| compound | symmetry | method | result |
|---|---|---|---|
| Nb2MoO6 (niobium molybdenum oxide) | Pbcn, no. 60 | r2SCAN | volume of the conventional unit cell (36 atoms) 409.3 Å³; volume per atom 11.37 Å³ |
| TaAs | I41md | r2SCAN | unit cell volume 139.2 Å³; number of formula units Z 4 |
| LaLuAl2O6 (lanthanum lutetium aluminum oxide) | P-3m1, no. 164 | PBEsol | volume of the conventional unit cell 123.0 Å³; number of formula units Z 1; volume per atom 12.30 Å³ |
| Nb4VN5 | I4/mmm | PBEsol | volume of the conventional unit cell 203.4 Å³; number of formula units Z 2 |
| TlLuS2 (thallium lutetium sulfide) | R-3m, no. 166 | PBE | cell volume V (hexagonal axes) 305.7 Å³; number of formula units Z 3 |
| Mg2Co3Ni3C2 (magnesium cobalt nickel carbide) | P-4m2, no. 115 | MACE-MPA-0 (machine-learned potential) | cell volume 108.7 Å³; number of formula units Z 1; volume per atom 10.87 Å³ |
| Ga4GeBi2Se | I-42m | PBEsol | volume of the conventional unit cell 441.1 Å³; number of atoms in the cell 16 |
| LiSc2Te4 (lithium scandium telluride) | C2/m, no. 12 | r2SCAN+rVV10 | volume of the conventional unit cell (Z = 2) 392.4 Å³ |
| monazite-type EuPO4 | - | rVV10 | volume of the unit cell (24 atoms) 294.2 Å³ |
| cubic ZnIn2S4 | Fd-3m, no. 227 | PET-OMat-S (machine-learned potential) | volume of the unit cell (56 atoms) 1239 Å³; volume per atom 22.12 Å³ |
| PbGeF4 | P21, no. 4 | LDA | unit cell volume (12 atoms) 169.2 Å³ |
| Cu2In2B | Immm | PBEsol | unit cell volume (Z = 2) 149.4 Å³ |